[PBEsol] orthorhombic Al7 As2 N2 P3 [Imm2]: unit cell volume = 490.1 Å³, number of formula units Z = 2
[PBEsol] orthorhombic As1 Ga4 N1 P2 [Pmm2]: unit cell volume (Z = 1) = 145.3 Å³
[rev-vdW-DF2] monoclinic Te [C2/m]: unit cell volume = 193.5 Å³, number of atoms in the cell = 6
[r2SCAN+rVV10] trigonal Se7 Te1 Zr4 [P3m1]: unit cell volume = 317.8 Å³, number of atoms in the cell = 12
[rev-vdW-DF2] tetragonal Mo2 Si8 Ti1 W1 [P4/mmm]: unit cell volume (Z = 1) = 164.3 Å³
[HSE06] orthorhombic La1 Pd1 Si2 [Cmcm]: unit cell volume = 311.5 Å³, number of formula units Z = 4
[PBEsol] tetragonal C2 N4 Sr1 Zn1 [I-42d]: unit cell volume = 431.7 Å³, number of atoms in the cell = 32, volume per atom = 13.49 Å³
[r2SCAN] hexagonal Ca6 Cu5 P1 S7 [P6_3/mmc]: unit cell volume = 735.7 Å³, number of formula units Z = 2
[SevenNet-0 (machine-learned potential)] Pd2SiGe [Pmc21]: unit cell volume = 126.0 Å³, number of formula units Z = 2
[rSCAN] tetragonal Hf1 Pd1 [P4/nmm]: unit cell volume = 72.19 Å³, number of atoms in the cell = 4
[PBEsol] orthorhombic O3 Si1 Zn1 [Ibam]: unit cell volume = 559.8 Å³, number of atoms in the cell = 40
[r2SCAN] MgNbFe4 [F-43m]: unit cell volume (Z = 4) = 324.0 Å³, volume per atom = 13.50 Å³
[PBE] rock-salt YN [Fm-3m]: unit cell volume (8 atoms) = 117.4 Å³
[PET-OMAD-S (machine-learned potential)] monoclinic Al3 N7 Sc4 [C2/m]: unit cell volume (Z = 2) = 279.2 Å³
[r2SCAN] Li2RuSi [P42/mmc]: unit cell volume = 97.04 Å³, number of formula units Z = 2
[PBEsol] SrZrAg2 [P4/mmm]: unit cell volume = 93.24 Å³, number of formula units Z = 1
[rigid-ion Morse (force field)] rhombohedral O3 Sc2 [R3m]: unit cell volume (hexagonal axes, 15 atoms) = 189.8 Å³
[PBEsol] rock-salt TaC: unit cell volume (8 atoms) = 87.65 Å³
[r2SCAN] trigonal Ge1 Ir1 O3 [P-3m1]: unit cell volume (10 atoms) = 119.8 Å³
[SevenNet-l3i5 (machine-learned potential)] monoclinic Ca1 Cu1 F4 [P2_1/c]: unit cell volume = 172.2 Å³, number of formula units Z = 2
[BLYP] inverse spinel MgIn2S4 [Imma]: unit cell volume = 671.2 Å³, number of formula units Z = 4, volume per atom = 23.97 Å³
[PBEsol] orthorhombic Ge1 Zn3 Zr2 [Pmm2]: unit cell volume = 99.48 Å³, number of atoms in the cell = 6
[r2SCAN] trigonal C1 Mn6 N2 [P-31m] (remark: doubtful): unit cell volume = 90.64 Å³, number of atoms in the cell = 9, volume per atom = 10.07 Å³
[r2SCAN] tetragonal B1 Li1 Mg1 N2 [I-4m2]: unit cell volume = 125.9 Å³, number of atoms in the cell = 10, volume per atom = 12.59 Å³
[PBEsol] monoclinic Ga2 In1 Sb3 [C2/m]: unit cell volume = 738.0 Å³, number of atoms in the cell = 24
[r2SCAN+rVV10] tetragonal Cd1 Ge1 Hg1 Se4 [I-4]: unit cell volume = 369.2 Å³, number of formula units Z = 2
[r2SCAN] CrPt2 [Cm] (remark: doubtful): unit cell volume = 182.0 Å³, number of formula units Z = 4
[rSCAN] tetragonal Ge1 Se2 Sn1 [P4/mmm]: unit cell volume = 99.16 Å³, number of atoms in the cell = 4
[r2SCAN] orthorhombic Si2 Te2 Ti5 [Cmce]: unit cell volume = 635.0 Å³, number of atoms in the cell = 36
[PET-OMAD-S (machine-learned potential)] AlB2-type MgB2 [P6/mmm]: unit cell volume = 28.44 Å³, number of atoms in the cell = 3, volume per atom = 9.479 Å³
[r2SCAN+rVV10] rhombohedral S1 Se1 Sr2 [R-3m]: unit cell volume (hexagonal axes, 12 atoms) = 345.2 Å³, volume per atom = 28.77 Å³
[SG4] CaAuAgGe2 [I-4m2]: unit cell volume = 198.4 Å³, number of atoms in the cell = 10